{"formula": "Mg2ZnSi", "sg": "Amm2", "case": "(010)-oriented surface, 5.8 Å slab", "xc": "MS-PBEl", "density of states within about 0.2 eV of the Fermi level [states/eV per atom]": 0.430}
{"formula": "OsCu5", "sg": "Cmmm", "xc": "r²SCAN", "density of states within about 0.2 eV of the Fermi level [states/eV per atom]": 0.655}
{"formula": "NiCo2Sn2", "sg": "P-6m2", "xc": "LDA", "remark": "not the ground state", "density of states within about 0.2 eV of the Fermi level [states/eV per atom]": 0.967, "spin polarisation near the Fermi level [%]": -46.98, "largest spin moment on one atom [μB]": 0.897}
{"formula": "Nb2Se3", "sg": "P21/m", "case": "strained +3% in shear between [001] and [010]", "xc": "MS-PBEl", "density of states within about 0.2 eV of the Fermi level [states/eV per atom]": 0.469}
{"formula": "ZrTi5Ga2O2", "sg": "Amm2", "xc": "vdW-DF-cx", "density of states within about 0.2 eV of the Fermi level [states/eV per atom]": 0.636}
{"formula": "MnAl", "sg": "Pm-3m", "case": "+1.6% (110) biaxial strain, out-of-plane dimension fixed", "xc": "r2SCAN+SOC", "density of states within about 0.2 eV of the Fermi level [states/eV per atom]": 0.516, "largest spin moment on one atom [μB]": 3.414, "largest orbital moment on one atom, in size [μB]": 0.011, "experiment": "unstrained MnAl (τ, P4/mmm): ordered moment = 1.94 μB (for Mn)"}
{"formula": "Sc4B2SbTe", "sg": "P-6m2", "case": "lattice fixed to that of Sc4C2SbTe", "xc": "r²SCAN", "density of states within about 0.2 eV of the Fermi level [states/eV per atom]": 0.704}
{"formula": "CoMo2Si2", "sg": "C2/m", "xc": "TM", "density of states within about 0.2 eV of the Fermi level [states/eV per atom]": 0.678}
{"formula": "Ni3Co7", "sg": "C2/m", "case": "on the lattice of Ni3Cu7", "xc": "SOGGA11", "density of states within about 0.2 eV of the Fermi level [states/eV per atom]": 1.191, "spin polarisation near the Fermi level [%]": -71.54, "largest spin moment on one atom [μB]": 1.657}
{"formula": "Ti2Pd3NiGe3", "sg": "Amm2", "case": "+1.5% (001) biaxial strain", "xc": "optB88-vdW", "density of states within about 0.2 eV of the Fermi level [states/eV per atom]": 0.969}
{"formula": "CaNiN", "sg": "P42/mmc", "xc": "HSE", "density of states within about 0.2 eV of the Fermi level [states/eV per atom]": 0.346, "shear modulus (Hill average) [GPa]": 58.82, "Young's modulus (Hill average) [GPa]": 150.9, "elastic constant C11 [GPa]": 308.7, "elastic constant C12 [GPa]": 57.43, "elastic constant C13 [GPa]": 52.52}
{"formula": "Nb2IrAl5", "sg": "C2/m", "xc": "r2SCAN+D3(BJ)-ATM", "density of states within about 0.2 eV of the Fermi level [states/eV per atom]": 0.513}
{"formula": "Hf2Mn3Ga", "sg": "R-3m", "case": "+1% (0001) biaxial strain", "xc": "mBEEF", "density of states within about 0.2 eV of the Fermi level [states/eV per atom]": 0.841, "energy relative to the unstrained cell [meV/atom]": 3.184, "mean in-plane stress, positive in tension [GPa]": 4.082}